r²SCAN+U+rVV10 and HSE06 predicts that Tl2WCl6 (#139) (remark: has imaginary modes) has an optical permittivity ε_opt of 3.96, an index of refraction of 1.99, a birefringence of 0.046, a reflectance R (hν < Eg) of 0.110, an electronic contribution to the polarizability of 27.9 Å³ per formula unit and a highest longitudinal-optic (LO) polar mode frequency of 340 cm-1. hybrid DFT (HSE06) gives Cu3AsO4 (#215) an optical permittivity ε_opt of 4.80, an index of refraction of 2.19, a birefringence of 0.000, a reflectance R (hν < Eg) of 0.139 and an electronic contribution to the polarizability of 12.8 Å³ per formula unit. hybrid DFT (HSE06) gives Zn4TeSe2S (#121) an optical permittivity ε_opt of 6.20, an index of refraction of 2.49, a birefringence of 0.010, a reflectance R (hν < Eg) of 0.182 and an electronic contribution to the polarizability of 28.1 Å³ per formula unit. hybrid DFT (HSE06) predicts that Ba2CoO4 (P21/c) has an optical permittivity ε_opt of 4.12, an index of refraction of 2.03, a birefringence of 0.085, a reflectance R (hν < Eg) of 0.115 and an electronic contribution to the polarizability of 14.5 Å³ per formula unit. hybrid DFT (HSE06) gives monoclinic FeNbO4 (#13) an optical permittivity ε_opt of 5.56, an index of refraction of 2.36, a birefringence of 0.146, a reflectance R (hν < Eg) of 0.164 and an electronic contribution to the polarizability of 9.45 Å³ per formula unit. hybrid DFT (HSE06) gives Y(SeO4)F (#12) an optical permittivity ε_opt of 2.70, an index of refraction of 1.64, a birefringence of 0.049, a reflectance R (hν < Eg) of 0.059 and an electronic contribution to the polarizability of 8.89 Å³ per formula unit. hybrid DFT (HSE06) predicts that NaCu(SO4)F (#15) has an optical permittivity ε_opt of 2.56, an index of refraction of 1.60, a birefringence of 0.094, a reflectance R (hν < Eg) of 0.053 and an electronic contribution to the polarizability of 7.60 Å³ per formula unit. hybrid DFT (HSE06) gives gamma-In2Se3 (P61) an optical permittivity ε_opt of 6.54, an index of refraction of 2.56, a birefringence of 0.021, a reflectance R (hν < Eg) of 0.192 and an electronic contribution to the polarizability of 22.4 Å³ per formula unit. Experimentally, In2Se3 (phase not stated) has an electronic permittivity of 9.53.